We ran DFT (r2SCAN) on Hf<sub>2</sub>CBi (P6<sub>3</sub>/mmc, hexagonal) and found that its phonon-limited resistivity at 300 K along the best direction in r2SCAN is 14.46 μΩ cm.